Simulation summary

When CoSi$_2$ (cobalt disilicide) (space group No. 123) is calculated with r2SCAN+SOC, the magnetic moment is 0.47 μB/formula unit.
When Sc$_5$Se$_6$S$_2$ (space group No. 212) is calculated with r2SCAN+rVV10, the magnetic moment is 0.00 μB/formula unit.
When CaAgZn (space group No. 62) is calculated with r²SCAN, the magnetic moment is 0.00 μB/formula unit.
When Ba2FeSbO6 (space group Fm-3m) is calculated with r²SCAN (remark: not the ground state), the magnetic moment is 5.0 μB/formula unit.
When Ba2Cu(AsO4)2 (space group C2/m) is calculated with r2SCAN+U, the magnetic moment is 0.00 μB/formula unit.
We ran r2SCAN+rVV10 on PtRhTe$_2$ (space group No. 160) and found that its magnetic moment is 0.00 μB/formula unit.
When MnIn$_6$Bi$_2$ (space group No. 38) is calculated with r2SCAN+rVV10, the magnetic moment is 0.00 μB/formula unit.
We ran HSE06 on Rb$_2$VF$_2$Br$_4$ (space group No. 139) (remark: other calculations of this phase find no net moment) and found that its magnetic moment is 1.00 μB/formula unit.
When NbMoO$_5$(OH) (space group No. 1) is calculated with r2SCANh, the magnetic moment is 0.00 μB/formula unit.
We ran GGA-PBE on Li$_2$Sb (space group No. 189) and found that its magnetic moment is 0.00 μB/formula unit.
When BaFeBe$_2$H$_8$ (space group No. 166) is calculated with r²SCAN, the magnetic moment is 0.00 μB/formula unit.
We ran r2SCAN+rVV10 on Zr$_3$N$_2$ (space group No. 70) and found that its magnetic moment is 0.00 μB/formula unit.
We ran revTPSS on linnaeite (tricobalt tetrasulfide) (remark: in its own antiferromagnetic order) and found that its magnetic moment is 0.00 μB/formula unit.
We ran PBE+U on Li$_5$Cr$_4$FeO$_{10}$ (space group No. 166) (remark: another spin order may be lower) and found that its magnetic moment is 17.0 μB/formula unit.
We ran r2SCAN+rVV10 on Cs$_3$Ce$_3$SnS$_8$ (space group No. 166) and found that its magnetic moment is 2.42 μB/formula unit.
When BeSbF$_5$ (space group No. 14) is calculated with r2SCAN+rVV10, the magnetic moment is 0.00 μB/formula unit.
When Fe$_2$AuF$_3$ (space group No. 119) is calculated with r2SCAN+U, the magnetic moment is 0.00 μB/formula unit.
When magnesium aluminate spinel is calculated with r2SCAN+rVV10, the magnetic moment is 0.00 μB/formula unit.
We ran GGA-PBE on NiAs-type chromium arsenide (space group No. 194) (remark: other calculations of this phase find no net moment) and found that its magnetic moment is 2.28 μB/formula unit.
When BiTiS$_3$ (space group No. 62) is calculated with r2SCAN+rVV10, the magnetic moment is 1.0 μB/formula unit.
When CaPbMnO$_4$ (space group No. 41) is calculated with r²SCAN, the magnetic moment is 0.00 μB/formula unit.
We ran r²SCAN on K$_3$Mn$_2$NiP$_3$ (space group No. 129) and found that its magnetic moment is 0.00 μB/formula unit.
We ran r2SCAN+rVV10 on Rb$_4$UPu$_3$Te$_8$ (space group No. 166) and found that its magnetic moment is 0.00 μB/formula unit.
When K$_2$CrH$_5$ (space group No. 123) is calculated with GGA-PBEsol, the magnetic moment is 0.00 μB/formula unit.
We ran r²SCAN on KHf$_4$Se$_8$ (space group No. 166) and found that its magnetic moment is 0.00 μB/formula unit.
We ran r2SCAN+U on Ba$_4$Mn$_3$ThO$_{12}$ (space group No. 166) and found that its magnetic moment is 0.00 μB/formula unit.
We ran r2SCAN+rVV10 on YNiO$_3$ (yttrium nickelate) (space group No. 62) and found that its magnetic moment is 1.0 μB/formula unit.
When SmTaON$_2$ (samarium tantalum oxynitride) (space group No. 31) is calculated with r²SCAN (remark: 4f moments left out), the magnetic moment is 0.00 μB/formula unit.
We ran r²SCAN on InWO$_4$ (space group No. 164) and found that its magnetic moment is 0.00 μB/formula unit.
When TiV$_2$GaC$_2$ (space group No. 194) is calculated with r²SCAN, the magnetic moment is 0.00 μB/formula unit.
When TlPdF$_3$ (space group No. 227) is calculated with r²SCAN, the magnetic moment is 0.00 μB/formula unit.
We ran r2SCAN+rVV10 on BiMg$_2$VO$_6$ (space group No. 63) and found that its magnetic moment is 0.00 μB/formula unit.